First-principles data

## cubic AgCu4Ti (space group F-43m)
DFT-r2SCAN results
DOS within ~0.2 eV of E_F: 0.655 states/eV per atom

## Mo2Al (space group I4/mcm)
r2SCAN+rVV10 results
DOS within ~0.2 eV of E_F: 0.676 states/eV per atom

## tetragonal Ag2MgPt5(100) slab (space group I4/mmm), d_slab = 7.9 Å
DFT-HSE06 results
DOS within ~0.2 eV of E_F: 0.443 states/eV per atom

## orthorhombic Ge2Si4Ti3 (space group C222)
DFT-r2SCAN results
DOS within ~0.2 eV of E_F: 0.397 states/eV per atom

## hexagonal Hg3Sr(0001) slab (space group P6_3/mmc), d_slab = 5.1 Å
DFT-PBEsol results
DOS within ~0.2 eV of E_F: 0.779 states/eV per atom

## cubic Fe2MnNi (space group Fm-3m)
DFT-r2SCAN results
DOS within ~0.2 eV of E_F: 0.827 states/eV per atom
average Fermi velocity: 3.006 10⁵ m/s
spin polarization near E_F: -58.85 %
largest single-site spin moment (m_max): 3.228 μ_B

## Ir2AuZn3 (space group P4/mmm)
WC results
DOS within ~0.2 eV of E_F: 0.298 states/eV per atom

## hexagonal HfPTi (space group P-62m), -0.5% axial strain in the [11-20] direction
DFT-PBEsol results
DOS within ~0.2 eV of E_F: 0.851 states/eV per atom
ΔE vs. the undeformed cell: 0.326 meV atom⁻¹
tension-positive uniaxial stress: -1.231 GPa

## Hf5Ni3 (space group P4/mmm), on the lattice of Ti5Ni3
DFT-PBEsol results
DOS within ~0.2 eV of E_F: 0.800 states/eV per atom

## cubic Ba3InO (space group Pm-3m)
rSCAN results
DOS within ~0.2 eV of E_F: 0.952 states/eV per atom

## rhombohedral Hg2SeSn2Te3 (space group R-3m), in the Pb2Hg2SeTe3 lattice
DFT-r2SCAN results
DOS within ~0.2 eV of E_F: 0.343 states/eV per atom

## cubic BaKO6V2 (space group Fm-3m), in the KBaTa2O6 lattice
DFT-r2SCAN results
DOS within ~0.2 eV of E_F: 0.206 states/eV per atom
spin polarization near E_F: 97.84 %
largest single-site spin moment (m_max): 0.642 μ_B